DFT results

Al2SrS4 in I422 was studied in r2SCAN, where its cell volume equals 331.1 Å³ and its number of formula units Z equals 2.

AlOCl in Pmmn was studied in r2SCAN, where its unit-cell volume equals 91.62 Å³ and its number of formula units Z equals 2.

SnCdK2S4 in I-42m was studied in PET-MAD-S 1.6 (machine-learned potential), where its volume of the conventional unit cell equals 409.0 Å³ and its number of formula units Z equals 2.

Within HSE12, GaHf4S8 in F-43m is found to have a conventional cell volume (Z = 4) of 1128 Å³.

Within SevenNet-l3i5 (machine-learned potential), Sn3Mg2Ge3O8 in Pm is found to have a volume of the unit cell (16 atoms) of 240.2 Å³.

Within r2SCAN, WNb4Ge3 in I4/mcm is found to have a volume of the unit cell of 522.2 Å³ and a number of formula units Z of 4.

Within r2SCAN+rVV10, Cd3K2Te4 in C2/c is found to have a unit cell volume (Z = 4) of 1265 Å³.

Within optB88-vdW, WNbCSi in R3m is found to have a cell volume (hexagonal axes) of 166.7 Å³ and a number of atoms in the cell of 12.

Within r2SCAN, In2AgY2 in P21/m is found to have a cell volume V (Z = 16) of 2042 Å³.

ε1-Cu3Ge was studied in r2SCAN, where its conventional cell volume (8 atoms) equals 98.96 Å³.

GaInAsP in P1 was studied in HSE06, where its volume of the conventional unit cell equals 611.4 Å³ and its number of atoms in the cell equals 24.

Within BLYP, ScRhZn4 in F-43m is found to have a cell volume (Z = 4) of 364.5 Å³.

TlKGe2Te3 in P213 was studied in r2SCAN+rVV10, where its cell volume equals 917.6 Å³ and its number of atoms in the cell equals 28.

RhFeNb6 in Pm-3 was studied in r2SCAN, where its conventional cell volume equals 134.9 Å³ and its number of formula units Z equals 1.

Within PBEsol, Co5Ir2 in R-3m is found to have a cell volume V (hexagonal axes) of 247.2 Å³, a number of atoms in the cell of 21 and a volume per atom of 11.77 Å³.

InNa2SbI3Br3 in P1 was studied in LDA, where its unit cell volume (Z = 1) equals 325.6 Å³.

Al5ZnTi4 in P4/m was studied in r2SCAN, where its cell volume equals 157.7 Å³ and its number of atoms in the cell equals 10.

Within PET-OMat-S (machine-learned potential), RbI3 in Pnma is found to have a cell volume of 784.2 Å³ and a number of atoms in the cell of 16.

Au3TaSe4 in Imm2 was studied in PET-OMat-S (machine-learned potential) (remark: doubtful: it relaxed to a cell whose proportions differ from the given one's by over 8%), where its volume of the conventional unit cell equals 1162 Å³ and its number of atoms in the cell equals 32.

rutile-type FeF2 was studied in PBE+D3 (remark: D3 may have made this false), where its unit-cell volume equals 73.44 Å³, its number of atoms in the cell equals 6 and its volume per atom equals 12.24 Å³.

TaBiBa2O6 in C2/m was studied in r2SCAN0, where its volume of the unit cell (20 atoms) equals 310.6 Å³.

ZnGeN2 in P-6m2 was studied in PBE+D3(BJ), where its volume of the unit cell (Z = 1) equals 51.84 Å³ and its volume per atom equals 12.96 Å³.

Within MS0, SnCdNaRbS4 in I-4 is found to have a unit cell volume of 446.7 Å³, a number of formula units Z of 2 and a volume per atom of 27.92 Å³.

Lu2Si2O7 in C2/m was studied in r2SCAN, where its unit-cell volume (Z = 2) equals 275.9 Å³ and its volume per atom equals 12.54 Å³.

Within PBEsol, HgCa2C3N6 in C2/m is found to have a conventional cell volume of 339.8 Å³ and a number of formula units Z of 2.

Within HSE06, AgBC4As4 in P-43m is found to have a cell volume (Z = 1) of 311.5 Å³.

Within r2SCAN, Al2LaBaGe in Cmcm is found to have a volume of the unit cell (20 atoms) of 567.6 Å³.

Tl5AmS4 in C2/m was studied in r2SCAN+rVV10, where its unit-cell volume equals 572.2 Å³, its number of atoms in the cell equals 20 and its volume per atom equals 28.61 Å³.

Mg(OH)2 in P41212 was studied in r2SCAN, where its unit cell volume equals 148.6 Å³ and its number of formula units Z equals 4.

SrN6 in Fddd was studied in r2SCAN, where its conventional cell volume equals 834.3 Å³ and its number of formula units Z equals 8.

Within r2SCAN, CuZr4Hf in P4/mmm is found to have a unit cell volume (Z = 1) of 126.8 Å³.

Within MACE-MPA-0 (machine-learned potential), La2Ag3Ni in Pmm2 is found to have a volume of the conventional unit cell (Z = 1) of 144.2 Å³.